Calculated properties

When A15 V3Pb [Pm-3n] is calculated with r²SCAN, the volume of the conventional unit cell is 124.3 Å³ and the number of atoms in the cell is 8.